First-principles data

Crystal  Symmetry  Functional  Electron effective mass [m_e]
ordered Cs1.5K0.5Te  P-4m2  r²SCAN+rVV10  0.34
K2TlCrI6  R-3  r²SCAN+U+rVV10  3.40